{"formula": "RbSc2F7 (rubidium scandium fluoride)", "sg": "I4/mmm", "xc": "r²SCAN+rVV10", "ΔHf [eV per atom]": -4.00}
{"formula": "Zn4TeSeS2", "sg": "P-4m2", "case": "(1,1) superlattice", "xc": "PET-OMAD-S+D3(BJ) (machine-learned potential)", "ΔHf [eV per atom]": -0.63}
{"formula": "LiB3 (lithium boride)", "sg": "P6/mmm", "xc": "r²SCAN", "ΔHf [eV per atom]": -0.23}
{"formula": "Na2LiInP2 (sodium lithium indium phosphide)", "sg": "Ibam", "xc": "r²SCAN+rVV10", "ΔHf [eV per atom]": -0.58}